{"formula": "BiKP₂S₆", "sg": "P2₁", "xc": "r2SCAN meta-GGA", "vibrational entropy S_vib at T = 50 K [J/(mol K)]": 47, "vibrational entropy S_vib at T = 100 K [J/(mol K)]": 119, "vibrational entropy S_vib at T = 200 K [J/(mol K)]": 232, "vibrational entropy S_vib at T = 298 K [J/(mol K)]": 314, "vibrational entropy S_vib at T = 600 K [J/(mol K)]": 474, "vibrational entropy S_vib at T = 1000 K [J/(mol K)]": 599}